Simulation summary

compound  system  method  WF [eV]
aluminium (Al)  (0001) surface slab, about 14 Å thick, with silver in place of the outermost aluminum  HSE  4.5